{"formula": "AlPO4·2H2O", "sg": "P21/c", "xc": "r²SCAN", "heat capacity at constant volume (50 K) [J/(mol K)]": 14, "heat capacity at constant volume (100 K) [J/(mol K)]": 47, "heat capacity at constant volume (200 K) [J/(mol K)]": 110, "heat capacity at constant volume (298 K) [J/(mol K)]": 154, "heat capacity at constant volume (600 K) [J/(mol K)]": 220, "heat capacity at constant volume (1000 K) [J/(mol K)]": 252, "experiment": "AlPO4(H2O)2 (variscite, Pbca): heat capacity = 165.98 J/(mol K) (298 K)"}
{"formula": "Na5Y4Si4O16F", "sg": "I-4", "xc": "r²SCAN", "heat capacity at constant volume (50 K) [J/(mol K)]": 81, "heat capacity at constant volume (100 K) [J/(mol K)]": 249, "heat capacity at constant volume (200 K) [J/(mol K)]": 447, "heat capacity at constant volume (298 K) [J/(mol K)]": 552, "heat capacity at constant volume (600 K) [J/(mol K)]": 678, "heat capacity at constant volume (1000 K) [J/(mol K)]": 720}
{"formula": "MgZr3N", "sg": "Pm-3m", "xc": "r²SCAN", "heat capacity at constant volume (50 K) [J/(mol K)]": 25.0, "heat capacity at constant volume (100 K) [J/(mol K)]": 62.5, "heat capacity at constant volume (200 K) [J/(mol K)]": 96.5, "heat capacity at constant volume (298 K) [J/(mol K)]": 109.5, "heat capacity at constant volume (600 K) [J/(mol K)]": 120.5, "heat capacity at constant volume (1000 K) [J/(mol K)]": 123.0}
{"formula": "CsTbS2", "sg": "R-3m", "xc": "r2SCAN+rVV10", "heat capacity at constant volume (50 K) [J/(mol K)]": 37.2, "heat capacity at constant volume (100 K) [J/(mol K)]": 66.8, "heat capacity at constant volume (200 K) [J/(mol K)]": 88.4, "heat capacity at constant volume (298 K) [J/(mol K)]": 94.4, "heat capacity at constant volume (600 K) [J/(mol K)]": 98.4, "heat capacity at constant volume (1000 K) [J/(mol K)]": 99.2}
{"formula": "Cs2LiGaF6", "sg": "P-3m1", "xc": "r²SCAN", "heat capacity at constant volume (50 K) [J/(mol K)]": 69, "heat capacity at constant volume (100 K) [J/(mol K)]": 125, "heat capacity at constant volume (200 K) [J/(mol K)]": 190, "heat capacity at constant volume (298 K) [J/(mol K)]": 217, "heat capacity at constant volume (600 K) [J/(mol K)]": 240, "heat capacity at constant volume (1000 K) [J/(mol K)]": 246}
{"formula": "Sr2CoRuO6", "sg": "C2/m", "xc": "r2SCAN+U", "heat capacity at constant volume (50 K) [J/(mol K)]": 35, "heat capacity at constant volume (100 K) [J/(mol K)]": 94, "heat capacity at constant volume (200 K) [J/(mol K)]": 167, "heat capacity at constant volume (298 K) [J/(mol K)]": 202, "heat capacity at constant volume (600 K) [J/(mol K)]": 235, "heat capacity at constant volume (1000 K) [J/(mol K)]": 244}
{"formula": "Ta2GaC MAX phase", "xc": "r²SCAN", "heat capacity at constant volume (50 K) [J/(mol K)]": 22.8, "heat capacity at constant volume (100 K) [J/(mol K)]": 51.6, "heat capacity at constant volume (200 K) [J/(mol K)]": 72.8, "heat capacity at constant volume (298 K) [J/(mol K)]": 83.2, "heat capacity at constant volume (600 K) [J/(mol K)]": 94.4, "heat capacity at constant volume (1000 K) [J/(mol K)]": 97.6}
{"formula": "CdInSbTe", "sg": "R3m", "xc": "r2SCAN+rVV10", "heat capacity at constant volume (50 K) [J/(mol K)]": 50.0, "heat capacity at constant volume (100 K) [J/(mol K)]": 79.2, "heat capacity at constant volume (200 K) [J/(mol K)]": 93.6, "heat capacity at constant volume (298 K) [J/(mol K)]": 96.8, "heat capacity at constant volume (600 K) [J/(mol K)]": 99.2, "heat capacity at constant volume (1000 K) [J/(mol K)]": 99.6}